LaAlGe (P-6m2) by r²SCAN => La 5d PDOS at EF (states/eV/La atom) 0.22, La 4f PDOS at EF (states/eV/La atom) 0.077, Al 3p PDOS at EF (states/eV/Al atom) 0.10, Ge 4s PDOS at EF (states/eV/Ge atom) 0.050, Ge 4p PDOS at EF (states/eV/Ge atom) 0.070
PtCuAu6 intermetallic (P4/mmm) by r²SCAN => Pt 5d PDOS at EF (states/eV/Pt atom) 0.27, Cu 3d PDOS at EF (states/eV/Cu atom) 0.064, Au 5d PDOS at EF (states/eV/Au atom) 0.12
CmRuCu (Imma) by r²SCAN => Cm 6d PDOS at EF (states/eV/Cm atom) 0.45, Cm 5f PDOS at EF (states/eV/Cm atom) 0.11, Ru 4d PDOS at EF (states/eV/Ru atom) 1.01, Cu 3d PDOS at EF (states/eV/Cu atom) 0.12
thallium magnesium chromium fluoride Tl2MgCr3F12 (R-3m) by r2SCAN+U => Tl 6s PDOS at EF (states/eV/Tl atom) 0.002, Tl 6p PDOS at EF (states/eV/Tl atom) 0.016, Cr 3d PDOS at EF (states/eV/Cr atom) 1.14, F 2p PDOS at EF (states/eV/F atom) 0.041
ScGaAl6 intermetallic (Cmmm) by r²SCAN => Sc 3d PDOS at EF (states/eV/Sc atom) 0.64, Ga 4s PDOS at EF (states/eV/Ga atom) 0.068, Ga 4p PDOS at EF (states/eV/Ga atom) 0.29, Al 3p PDOS at EF (states/eV/Al atom) 0.22
holmium nickel carbide Ho4Ni13C4 (Cmmm) by r²SCAN => Ho 5d PDOS at EF (states/eV/Ho atom) 0.25, Ni 3d PDOS at EF (states/eV/Ni atom) 0.51, C 2p PDOS at EF (states/eV/C atom) 0.24
Ba2Pd8As (Amm2) by r²SCAN => Ba 5d PDOS at EF (states/eV/Ba atom) 0.16, Pd 4d PDOS at EF (states/eV/Pd atom) 0.44, As 4s PDOS at EF (states/eV/As atom) 0.022, As 4p PDOS at EF (states/eV/As atom) 0.40
barium gold arsenide BaAuAs (P63/mmc) by r2SCAN+rVV10 => Ba 5d PDOS at EF (states/eV/Ba atom) 0.016, Au 5d PDOS at EF (states/eV/Au atom) 0.018, As 4s PDOS at EF (states/eV/As atom) 0.002, As 4p PDOS at EF (states/eV/As atom) 0.055
CoNi9Ga2 intermetallic (P4/mmm) by r²SCAN => Co 3d PDOS at EF (states/eV/Co atom) 0.99, Ni 3d PDOS at EF (states/eV/Ni atom) 0.60, Ga 4s PDOS at EF (states/eV/Ga atom) 0.056, Ga 4p PDOS at EF (states/eV/Ga atom) 0.14
Pd2Ag8Au intermetallic (C2/m) by r²SCAN => Pd 4d PDOS at EF (states/eV/Pd atom) 0.29, Ag 4d PDOS at EF (states/eV/Ag atom) 0.043, Au 5d PDOS at EF (states/eV/Au atom) 0.055
Sc6MgIn5 intermetallic (Immm) by r²SCAN => Sc 3d PDOS at EF (states/eV/Sc atom) 0.95, In 5s PDOS at EF (states/eV/In atom) 0.014, In 5p PDOS at EF (states/eV/In atom) 0.14
strontium copper ruthenium oxide Sr2CuRuO6 (I4/m) by r2SCAN+U => Sr 4d PDOS at EF (states/eV/Sr atom) 0.071, Cu 3d PDOS at EF (states/eV/Cu atom) 0.10, Ru 4d PDOS at EF (states/eV/Ru atom) 1.72, O 2p PDOS at EF (states/eV/O atom) 0.44